DFT results

Task: estimate the r2SCAN meta-GGA result for Ag₃AuLa₆ (P2₁/m).
Answer: density of states at the Fermi level 0.88 per eV per atom

Task: estimate the r2SCAN+U result for Cu₃Li₄MnO₈ (R3̄m).
Answer: density of states at the Fermi level 0.26 per eV per atom

Q: What does r2SCAN meta-GGA give for Ba₂CRu₂Si₂ (C2/m)?
A: The density of states at the Fermi level is 0.32 per eV per atom.

Task: estimate the r2SCAN meta-GGA result for Fe₄P₂Ti (P4₂/mnm).
Answer: density of states at the Fermi level 0.64 per eV per atom

Q: What does r2SCAN meta-GGA give for Au₅Cu₄Ge (P4/mmm)?
A: The density of states at the Fermi level is 0.29 per eV per atom.

Task: estimate the r2SCAN meta-GGA result for ordered Zr₄.₅Ti₀.₅In (P4/mmm).
Answer: density of states at the Fermi level 0.89 per eV per atom

Q: What does r2SCAN meta-GGA give for MgRu₅Si₂Y₂ (P4/mbm)?
A: The density of states at the Fermi level is 0.82 per eV per atom.

Task: estimate the r2SCAN meta-GGA result for Ge₂MgSc (P4/mmm).
Answer: density of states at the Fermi level 0.48 per eV per atom

Task: estimate the r2SCAN meta-GGA result for In₃MgSc₁₂ (P4/mmm).
Answer: density of states at the Fermi level 0.73 per eV per atom

Task: estimate the r2SCAN+U result for NiO₉Sr₃Tc₂ (P3̄m1).
Answer: density of states at the Fermi level 0.21 per eV per atom

Q: What does r2SCAN meta-GGA give for TeTi₂ (Cmcm)?
A: The density of states at the Fermi level is 0.60 per eV per atom.

Task: estimate the r2SCAN meta-GGA result for NbCrMnAl (F-43m).
Answer: density of states at the Fermi level 0.024 per eV per atom